| crystal | space group | case | theory | result |
|---|---|---|---|---|
| ScPt2In | Fm-3m | neutral Sc vacancy defect, in the scandium-rich limit | r2SCAN meta-GGA | formation energy 3.50 eV |
| AuCu2GaS4 | Ama2 | - | DFT (PBEsol) | volume 18.7 Å³ per atom |
| HfSe2S | P21/m | - | r²SCAN+rVV10 | free path beyond which half of the heat is carried at 300 K by the Boltzmann equation in r2SCAN 5.5 nm; mean lattice thermal conductivity with one isotope of each element at 300 K by the Boltzmann equation in r2SCAN 2.05 W/(m K); share of the heat-carrying phonons' scattering that is by four-phonon collisions at 300 K by the Boltzmann equation in r2SCAN 23.0 %; lattice thermal conductivity in its best direction at 300 K by the Boltzmann equation in r2SCAN 3.65 W/(m K) |
| HoCu4Au | F-43m | - | r2SCAN meta-GGA | bulk modulus 135 GPa |
| Ag2Ga3Al3 | C2/m | - | r2SCAN meta-GGA | volume 17.4 Å³ per atom |
| Mg2HgS3 | Fdd2 | Fe on Mg's site, site 8a at 0 0 0 | r²SCAN with HSE06 band edges | transition level above valence band (+1/0) 1.54 eV; transition level below conduction band (+1/0) 1.20 eV |
| Pu2NSCl2 | Pmc21 | - | HSE06 hybrid DFT | calculated least direct gap 1.15 eV |
| Ta3NbIn2C2 | P3m1 | - | r2SCAN meta-GGA | absorption of a small sphere in water (400 to 700 nm) 11 μm²/μm³; absorption of a small sphere in water (700 to 1350 nm) 6.1 μm²/μm³ |
| LiPrGe | P-62m | holes | HSE06 hybrid DFT | Seebeck coefficient at 300 K (doping 1e+20 per cm³) 67 μV/K; Seebeck coefficient at 300 K (doping 1e+21 per cm³) 63 μV/K |
| monoclinic HfO2 | P21/c | Ti substituting for Hf complexed with the Li interstitial | HSE06 hybrid DFT | net spin moment (charge +2) 1 μB; net spin moment (charge +1) 0 μB; net spin moment (charge 0) 1 μB; net spin moment (charge -1) 2 μB |
| CaAsP | Cc | - | r2SCAN meta-GGA | elastic constant (C11) 126 GPa; elastic constant (C12) 33.0 GPa; elastic constant (C13) 26.1 GPa; elastic constant (C22) 84.6 GPa; elastic constant (C23) 18.7 GPa; elastic constant (C33) 68.0 GPa |
| Mg3Ni2Ga9 | Immm | - | r2SCAN meta-GGA | states at the Fermi level per eV per atom of its element (Ni 3d) 0.36; states at the Fermi level per eV per atom of its element (Ga 4s) 0.034; states at the Fermi level per eV per atom of its element (Ga 4p) 0.21 |
| RbPbF3 | R3c | - | r2SCAN meta-GGA | formation energy -2.69 eV per atom |
| Tl2Ni3Se4 | Fmmm | T/K = 300 | r2SCAN meta-GGA | frequency below which heat is carried (50%) 82 cm-1; frequency below which heat is carried (90%) 163 cm-1 |
| PrMo6Se8 | R-3 | - | r2SCAN meta-GGA | absorption of a small sphere in water (400 to 700 nm) 6.6 μm²/μm³; absorption of a small sphere in water (700 to 1350 nm) 1.4 μm²/μm³ |
| YMg2Au2Ga2 | R-3m | - | r2SCAN meta-GGA | wavelength (dip in reflectance) 610 nm; reflectance (dip in reflectance) 38 % |
| CsRbK4Te2H2 | I4/mmm | - | mTASK | mean electron effective mass 0.49 electron masses |
| RuRhGaSn | F-43m | - | r2SCAN meta-GGA | electrons per atom (filled shells, Ga 4p) 2.0; band centre from the Fermi level (filled shells, Ga 4p) -4.83 eV; electrons per atom (filled shells, Sn 5s) 1.1; band centre from the Fermi level (filled shells, Sn 5s) -9.20 eV; electrons per atom (filled shells, Sn 5p) 2.4; band centre from the Fermi level (filled shells, Sn 5p) -5.04 eV |
| CaO3 | Aea2 | biaxially strained by +0.5% in the (001) plane | HSE06 hybrid DFT | calculated band gap 4.67 eV |
| Ni2B | C2/m | - | r2SCAN meta-GGA | elastic constant (C46) -14.8 GPa |
| Zn0.75Mg0.25TiO3 | R-3 | statistically disordered mixed crystal | r2SCAN meta-GGA | volume 10.3 Å³ per atom |
| SrYPt2Zn2 | P-3m1 | - | r2SCAN meta-GGA | states at the Fermi level 0.69 per eV per atom |
| Sc8Ti10N21 | Cm | double counting: fixed, bands: r2scan, kelvin: 600 | r²SCAN+DMFT at 600 K with a fixed double counting, paramagnetic | paramagnet's gap by DMFT 0.0 eV; mass enhancement by DMFT 1.07; electronic heat capacity coefficient γ by DMFT, per formula unit 8.5 mJ/(mol K²); paramagnet's largest lasting local moment along one axis by DMFT 0.05 μB; largest instantaneous local moment along one axis by DMFT 1.35 μB |
| Mg2InSbN4 (010) surface | Pmn21 | terminated by Mg2N2 over InSbN, from the bulk band edges | HSE06 hybrid DFT | surface electron affinity 3.50 eV |